{"formula": "AgAsO4Sr", "sg": "Cmcm", "xc": "DFT (r2SCAN)", "lowest zone-centre optic mode frequency (negative when imaginary) [cm⁻¹]": 32.26}
{"formula": "FGdS", "sg": "P4/nmm", "xc": "SevenNet-l3i5+D3(BJ) (machine-learned potential)", "lowest zone-centre optic mode frequency (negative when imaginary) [cm⁻¹]": 80.14}
{"formula": "ordered Mg0.75Hg0.25Te", "sg": "P-43m", "case": "uniaxial ε_[001] = +3%, ε⊥ = 0", "xc": "AM05", "lowest zone-centre optic mode frequency (negative when imaginary) [cm⁻¹]": 35.50}
{"formula": "P", "sg": "R-3m", "case": "at 6 GPa", "xc": "r2SCAN+D3(BJ)", "lowest zone-centre optic mode frequency (negative when imaginary) [cm⁻¹]": 66.75}
{"formula": "ClCoTe", "sg": "C2/m", "xc": "rVV10", "lowest zone-centre optic mode frequency (negative when imaginary) [cm⁻¹]": 91.53}
{"formula": "AgHgLiS4Si", "sg": "I-4", "case": "lattice parameters set to AgLiHgSiSe4 values", "xc": "DFT (r2SCAN)", "lowest zone-centre optic mode frequency (negative when imaginary) [cm⁻¹]": 33.24}
{"formula": "MoN2", "sg": "P63/mmc", "case": "at 20 GPa", "xc": "DFT (r2SCAN)", "lowest zone-centre optic mode frequency (negative when imaginary) [cm⁻¹]": 160.1, "orientation-averaged phonon thermal conductivity at 300 K [W/m·K]": 166.0, "300 K lattice thermal conductivity (LTC) transverse to the c axis [W/m·K]": 158.2, "κL,c(300 K) [W/m·K]": 181.8, "average lattice thermal conductivity of the isotopically pure crystal at 300 K [W/m·K]": 249.3}
{"formula": "Zr2TiNbN4", "sg": "P3m1", "xc": "DFT (PBEsol)", "lowest zone-centre optic mode frequency (negative when imaginary) [cm⁻¹]": 111.9, "e-ph resistivity at 300 K (I ∥ ab) [micro-ohm cm]": 77.53, "c-axis ρe-ph at 300 K [micro-ohm cm]": 13.59, "λ": 0.452, "electronic mean free path at T = 300 K [nm]": 4.737}